Calculated properties

Compound & Space group & Theory & Result \\
\hline
wurtzite HgTe & No. 186 & r²SCAN & unit cell volume 142.5 Å³; number of atoms in the cell 4 \\
orthorhombic LaNi$_{4}$Ga & No. 65 & r²SCAN & unit cell volume 174.7 Å³; number of formula units Z 2 \\